First-principles data

We ran SevenNet-0 (machine-learned potential) on alpha-AgGaO2 [R-3m] and found that its volume of the conventional unit cell (hexagonal axes) is 150.6 Å³ and its number of atoms in the cell is 12. When Cu1 Ru3 Zn4 [Cmcm, #63] is calculated with DFT-PBEsol, the volume of the conventional unit cell (32 atoms) is 417.1 Å³. When K1 O8 Ta1 V2 [P-3m1, #164] is calculated with DFT-r2SCAN, the volume of the conventional unit cell is 195.2 Å³, the number of atoms in the cell is 12 and the volume per atom is 16.27 Å³. We ran DFT-PBEsol on Al2 As3 Ga1 [Imm2, #44] and found that its volume of the conventional unit cell is 274.3 Å³ and its number of atoms in the cell is 12. When Au1 La2 [Pnma, #62] is calculated with DFT-PBEsol, the volume of the conventional unit cell is 346.8 Å³ and the number of atoms in the cell is 12. We ran DFT-r2SCAN on Ir2Pb5 [C2/c] and found that its volume of the conventional unit cell is 689.2 Å³ and its number of atoms in the cell is 28. We ran DFT-r2SCAN on MgSO4 [I41/amd] and found that its volume of the conventional unit cell (24 atoms) is 244.3 Å³. We ran DFT-PBEsol on Ag1 Te2 Tl1 [I-4m2, #119] and found that its volume of the conventional unit cell (8 atoms) is 224.7 Å³ and its volume per atom is 28.09 Å³. When Au3 Ca1 Pt1 [Cmcm, #63] is calculated with DFT-r2SCAN, the volume of the conventional unit cell (Z = 4) is 403.8 Å³. When rhombohedral lanthanum orthoferrite [R-3c, #167] is calculated with r²SCAN+U, the volume of the conventional unit cell (hexagonal axes) is 364.8 Å³ and the number of formula units Z is 6. We ran DFT-PBE on Ag1 Na2 Sn1 [P63/mmc, #194] and found that its volume of the conventional unit cell (Z = 2) is 213.1 Å³ and its volume per atom is 26.64 Å³. When Au1 In1 Sn1 [I4/mmm, #139] is calculated with DFT-PBEsol, the volume of the conventional unit cell is 271.5 Å³ and the number of atoms in the cell is 12. We ran DFT-PBEsol on Sr2Pd4As3 [I-4m2] and found that its volume of the conventional unit cell (18 atoms) is 364.4 Å³. We ran rigid-ion Morse (force field) on Ca1 O6 Sn1 Sr1 Ti1 [Pmm2, #25] (remark: doubtful) and found that its volume of the conventional unit cell (Z = 1) is 124.5 Å³. When Ba1 Mg1 Pb1 [P4/nmm, #129] is calculated with DFT-r2SCAN, the volume of the conventional unit cell is 205.1 Å³ and the number of atoms in the cell is 6. We ran DFT-PBEsol on NbPt3 [Pm-3m] and found that its volume of the conventional unit cell is 61.69 Å³ and its number of formula units Z is 1.